{"compound": "TiPtSi", "space_group": "F-43m", "method": "DFT-r2SCAN", "unit cell volume [Å³]": 202.3, "number of atoms in the cell": 12}
{"compound": "Ca2CdSe3", "space_group": "Immm", "method": "DFT-PBEsol", "cell volume V (12 atoms) [Å³]": 310.7, "volume per atom [Å³]": 25.89}
{"compound": "Pb2MgSSe2", "space_group": "Imm2", "method": "DFT-PBEsol", "volume of the conventional unit cell [Å³]": 298.4, "number of formula units Z": 2, "volume per atom [Å³]": 24.87}
{"compound": "Ti2GeSi2", "space_group": "Immm", "method": "HSEsol", "volume of the conventional unit cell (Z = 2) [Å³]": 148.8}
{"compound": "Yb2Ti2O7", "space_group": "Fd-3m", "method": "BLYP", "unit cell volume (Z = 8) [Å³]": 1066}
{"compound": "zinc blende ZnS", "method": "PET-OMAD-S (machine-learned potential)", "cell volume [Å³]": 153.8, "number of formula units Z": 4}
{"compound": "cubic KNbO3", "method": "DFT-PBE", "unit cell volume (5 atoms) [Å³]": 65.21, "volume per atom [Å³]": 13.04}
{"compound": "PdPt2S6", "space_group": "P-1", "method": "HSE06+D3", "cell volume [Å³]": 164.1, "number of formula units Z": 1}
{"compound": "C6H4S4", "space_group": "P-1", "method": "rVV10", "volume of the unit cell [Å³]": 792.0, "number of formula units Z": 4}
{"compound": "TiRuRhB", "space_group": "F-43m", "method": "DFT-PBEsol", "unit cell volume (16 atoms) [Å³]": 190.3, "volume per atom [Å³]": 11.89}
{"compound": "Ru4Ni", "space_group": "Immm", "method": "SevenNet-0 (machine-learned potential)", "unit cell volume (Z = 2) [Å³]": 132.5}
{"compound": "olivine-type Mg2GeSe4", "method": "DFT-r2SCAN", "volume of the unit cell [Å³]": 672.6, "number of formula units Z": 4}
{"compound": "Cs2PbClI5", "space_group": "I4mm", "method": "DFT-HSE06", "volume of the conventional unit cell (Z = 2) [Å³]": 839.9, "volume per atom [Å³]": 46.66}
{"compound": "Ca5TaSb3O15", "space_group": "P3m1", "method": "MACE-MPA-0 (machine-learned potential)", "unit-cell volume [Å³]": 316.1, "number of formula units Z": 1, "volume per atom [Å³]": 13.17}
{"compound": "HgZnS2", "space_group": "P3m1", "method": "Stillinger-Weber (force field)", "unit cell volume (4 atoms) [Å³]": 89.26}
{"compound": "BaSr2Hg3", "space_group": "P-3m1", "method": "DFT-PBEsol", "unit cell volume (Z = 1) [Å³]": 189.3}
{"compound": "YUO4", "space_group": "P4/mmm", "method": "rVV10+U", "volume of the unit cell (Z = 1) [Å³]": 79.31}
{"compound": "RbScCr2O8", "space_group": "Pnma", "method": "DFT-r2SCAN", "conventional cell volume [Å³]": 739.7, "number of atoms in the cell": 48}
{"compound": "double perovskite Sr2CdTeO6", "method": "DFT-r2SCAN", "unit cell volume (Z = 2) [Å³]": 275.4}
{"compound": "Li4RuH4F", "space_group": "P-1", "method": "r²SCAN+rVV10", "unit cell volume (Z = 1) [Å³]": 97.60}
{"compound": "CrCoIr2", "space_group": "Cmcm", "method": "DFT-r2SCAN", "conventional cell volume [Å³]": 209.6, "number of atoms in the cell": 16}
{"compound": "Cs2SiCl4Br2", "space_group": "I4/mmm", "method": "MS-PBEl", "volume of the conventional unit cell [Å³]": 652.9, "number of atoms in the cell": 18}
{"compound": "CaMg2N2", "space_group": "P-3m1", "method": "DFT-HSE06", "conventional cell volume [Å³]": 65.20, "number of formula units Z": 1}
{"compound": "Ag2ScGe", "space_group": "P4/mmm", "method": "DFT-r2SCAN", "cell volume V (4 atoms) [Å³]": 73.03, "volume per atom [Å³]": 18.26}